Computed values

[r2SCAN meta-GGA] chalcopyrite zinc tin phosphide: magnetic moment = 0.00 μB/formula unit
[DFT-LDA] Ti2FeCo in P4/mmm, #123: total spin moment = 0.00 μB/formula unit
[r2SCAN meta-GGA] LaZn2Ga2 in I4/mmm, #139: net magnetic moment per f.u. = 0.00 Bohr magnetons
[r²SCAN+D4] (HF)4(ClF) in I4, #79: net magnetic moment = 0.00 μB per formula unit
[r²SCAN+rVV10] GaSiO3 in I41/a: magnetic moment = 0.00 μB per formula unit
[r²SCAN+rVV10] Sr2GeN2 in Cmce: total spin moment = 0.00 μB per formula unit
[MS1] CeNiMg3Al in Cmcm (remark: another spin order may be lower): magnetic moment = 1.21 μB/formula unit
[optB88-vdW] PdPt2Ni in Pmmm, #47 (remark: another spin order may be lower): magnetic moment = 1.46 μB per formula unit